Calculated properties

- MoS$_2$ monolayer in contact with TiN (100): r2SCAN+rVV10 ideal work of separation (unrelaxed) 0.733 J m-2, monolayer–substrate separation 2.91 Å, contact work function 2.90 eV, ΔE$_{vac}$ on adding the sheet 1.45 eV
- WSe$_2$ monolayer in contact with ZrSiTe: r2SCAN+rVV10 ideal work of separation (unrelaxed) 0.292 J m-2, monolayer–substrate separation 3.59 Å, contact work function 4.91 eV, ΔE$_{vac}$ on adding the sheet -0.00168 eV
- MoSe$_2$ monolayer in contact with PtTe: r2SCAN+rVV10 ideal work of separation (unrelaxed) 0.341 J m-2, monolayer–substrate separation 3.43 Å, contact work function 4.79 eV, ΔE$_{vac}$ on adding the sheet 0.0419 eV
- MoS$_2$ monolayer in contact with Pb (100): r2SCAN+rVV10 ideal work of separation (unrelaxed) 0.386 J m-2, monolayer–substrate separation 3.207 Å, contact work function 3.970 eV, ΔE$_{vac}$ on adding the sheet 0.590 eV